First-principles data

Formula & Space group & Functional & Remark & B/G & Longitudinal wave velocity [km/s] & Sound velocity v$_T$ (shear mode) [km/s] & Debye sound velocity v$_D$ [km/s] & Θ$_D$ [K] & κ$_{ph}$,min [W/m-K] \\
\hline
tetragonal La$_2$ScPd$_3$Sn$_4$ & P-4m2 & r2SCAN meta-GGA & metallic, and in good metals electrons carry most of the heat & 3.26 & 4.00 & 1.87 & 2.10 & 218 & 0.52 \\
triclinic Y$_2$Cu(SO$_4$)$_2$(TeO$_3$)$_2$ & P-1 & r2SCAN meta-GGA & - & 1.65 & 4.78 & 2.77 & 3.07 & 386 & 1.0 \\
tetragonal MgZrCu & I4mm & r2SCAN meta-GGA & metallic, and in good metals electrons carry most of the heat & 1.93 & 4.90 & 2.71 & 3.02 & 340 & 0.82 \\
rhombohedral Sr$_3$La$_3$ScTe$_8$ & R-3m & r²SCAN+rVV10 & metallic, and in good metals electrons carry most of the heat & 1.82 & 3.68 & 2.07 & 2.30 & 207 & 0.40 \\
C10H5Cl2NO2 & P-1 & r²SCAN+rVV10 & - & 2.15 & 3.51 & 1.88 & 2.10 & 281 & 0.82 \\
triclinic Na$_2$Cu$_2$Si$_4$O$_{11}$·2H$_2$O & P-1 & r2SCAN meta-GGA & - & 1.94 & 6.27 & 3.46 & 3.86 & 519 & 1.5 \\
hexagonal Sc$_3$IrIn$_3$Ge$_2$ & P-62m & r2SCAN meta-GGA & metallic, and in good metals electrons carry most of the heat & 1.75 & 4.81 & 2.74 & 3.04 & 334 & 0.78 \\
defect chalcopyrite mercury thiogallate & - & r2SCAN meta-GGA & - & 1.88 & 3.92 & 2.19 & 2.43 & 255 & 0.57 \\
orthorhombic V$_{12}$Au$_3$Al & Pmmm & r2SCAN meta-GGA & metallic, and in good metals electrons carry most of the heat & 1.87 & 5.35 & 2.99 & 3.33 & 408 & 1.1 \\
Cs3Bi2Cl9 & P-3m1 & r²SCAN+rVV10 & - & 1.86 & 2.58 & 1.44 & 1.61 & 149 & 0.30 \\
tetragonal NiCu$_4$Zn$_4$ & I4/mmm & r2SCAN meta-GGA & metallic, and in good metals electrons carry most of the heat & 3.02 & 4.78 & 2.29 & 2.58 & 333 & 0.98 \\
monoclinic Mg$_5$Ga$_4$ & C2/m & r2SCAN meta-GGA & metallic, and in good metals electrons carry most of the heat & 2.27 & 4.76 & 2.50 & 2.80 & 307 & 0.74 \\